Computed values

PET-OMat-S (machine-learned potential) predicts that MgHgSe2 [#122] (uniaxially strained by +1% along [001]) has a lowest optical phonon at the zone centre (negative if imaginary) of 29.99 cm⁻¹.
r2SCAN gives Ag2Au [#71] a states at the Fermi level per eV per atom of its element (Ag 4d) of 0.039 and a states at the Fermi level per eV per atom of its element (Au 5d) of 0.062.
PBEsol gives Nb4V2Mo3 [#164] a volume of 15.7 Å³ per atom.
r2SCAN predicts that In7GaO12 [R-3] has a density of 6.98 g/cm³, an energy above competing phases of 23 meV/atom and a cohesive energy of 4.52 eV/atom.
r²SCAN with HSE06 band edges predicts that interstitial fluorine in Rb2NaAl6F21 [#5] (remark: By its imaginary polar vibration the perfect crystal would distort at 0 K, and these numbers are for the undistorted form) has a transition level above valence band (+1/0) of 1.34 eV, a transition level below conduction band (+1/0) of 8.22 eV, a transition level above valence band (0/-1) of 4.50 eV and a transition level below conduction band (0/-1) of 5.07 eV.
r2SCAN gives Sn in place of Ge at the interface of NiGe(001) on Ge(001) (1.03×10¹⁴ per cm²) (remark: the contact is strongly strained; an idealized interface; this method failed its lab check) an energy relative to the main interface site (in place of Ge, in the interior of NiGe) of 0.56 eV.
PBEsol predicts that SrPd2Al [#59] has a resistivity at 300 K of 10.2 μΩ cm.
r2SCAN gives Y2Au6Si3 [P-62m] a states at the Fermi level per eV per atom of its element (Y 4d) of 0.56, a states at the Fermi level per eV per atom of its element (Au 5d) of 0.10 and a states at the Fermi level per eV per atom of its element (Si 3p) of 0.40.
r²SCAN+rVV10 predicts that CdTe [#176] has a field gradient Vzz (Cd) of -3.59 ×10²¹ V/m², a field gradient's asymmetry (Cd) of 0.79, a field gradient Vzz (Te) of -10.4 ×10²¹ V/m² and a field gradient's asymmetry (Te) of 0.85.
r²SCAN+rVV10 predicts that Ga4GeSb2Te [#121] has a volume of 27.3 Å³ per atom.
r²SCAN+rVV10 gives baddeleyite-type TaNO (+0.75% shear deformation between [001] and [010]) an energy relative to the unstrained cell of 0.221 meV/atom and a shear stress of 0.887 GPa.
r2SCAN gives Ga4SiGeSe2 [I-4] an energy of formation of -0.33 eV per atom.
r2SCAN gives CaNi2Ge [P63/mmc] a quadrupole coupling size (Ni) of 13.0 MHz, a highest NQR line (Ni) of 6.48 MHz, a field gradient Vzz (Ge) of 14.2 ×10²¹ V/m², a field gradient's asymmetry (Ge) of 0.00, a quadrupole coupling size (Ge) of 67.1 MHz and a highest NQR line (Ge) of 11.2 MHz.
r2SCAN predicts that Mg3CdO4 [Pmmm] has an electron Frohlich coupling of 1.75, an electron polaron binding of 124 meV, an electron polaron mass of 0.44 m_e, a hole Frohlich coupling of 3.82, a hole polaron binding of 277 meV and a hole polaron mass of 4.0 m_e.
HSE06+D3 predicts that TaW2ReS8 [#63] has a calculated band gap of 1.03 eV.
MACE-MPA-0 (machine-learned potential) predicts that BaAu2O2 [#141] has an energy of formation of -1.21 eV per atom.
anisotropic Eliashberg theory in r²SCAN predicts that Al3B4 [R-3m] (spin-orbit: if heavy) has a superconducting temperature by anisotropic Eliashberg theory in r2SCAN, with any correction for spin-orbit coupling of 3.2 K.
r2SCAN gives BaCuGa3 [#107] an elastic constant (C11) of 107 GPa, an elastic constant (C12) of 21.6 GPa, an elastic constant (C13) of 45.4 GPa, an elastic constant (C33) of 85.6 GPa, an elastic constant (C44) of 48.0 GPa and an elastic constant (C66) of 29.5 GPa.
r²SCAN-L predicts that HfPtGe [#189] has a density of states within about 0.2 eV of the Fermi level of 0.356 states/eV per atom.
r²SCAN with HSE06 band edges predicts that O vacancy in CdGaON [Pca21] (in equilibrium with the phases into which the crystal would decompose) (remark: further charges may be stable) has a formation energy with Fermi level at valence band top (charge +2) of -0.98 eV, a formation energy with Fermi level at valence band top (charge +1) of 0.00 eV and a formation energy with Fermi level at valence band top (charge 0) of 0.87 eV.
r2SCAN gives YRhGa [#62] a vibrational free energy (50 K) of 24 meV/atom, a vibrational free energy (100 K) of 20 meV/atom, a vibrational free energy (200 K) of -3 meV/atom, a vibrational free energy (298 K) of -37 meV/atom, a vibrational free energy (600 K) of -186 meV/atom and a vibrational free energy (1000 K) of -442 meV/atom.
r²SCAN+rVV10 predicts that C5H9LuN2O8 [#20] has an electron density of states mass of 7.5 m_e, an effective density of conduction states at 300 K of 5.2e+20 per cm³, a distance to the next conduction band of 0.02 eV, a hole mass of 5.8 m_e, a hole density of states mass of 7.6 m_e and an effective density of valence states at 300 K of 5.2e+20 per cm³.
r2SCAN gives D019 WCo3 [#194] a compliances at 0 K (S11 + S12) of 1.77 1/TPa, a compliances at 0 K (S13) of -0.45 1/TPa and a compliances at 0 K (S33) of 2.36 1/TPa.
r2SCAN gives MgTiCuZn [#216] (P = 10 GPa) a density of states within about 0.2 eV of the Fermi level of 0.467 states/eV per atom and a mean Fermi velocity of 4.613 10⁵ m/s.